{"formula": "Bi4Se3S3", "sg": "Pmc21", "xc": "perturbation theory (r2SCAN)", "clamped-ion permittivity ε∞ used for AMSET transport calculations": 13.6}
{"formula": "Ga4SiSb2Te", "sg": "I-42m", "xc": "perturbation theory (r2SCAN)", "clamped-ion permittivity ε∞ used for AMSET transport calculations": 13.5}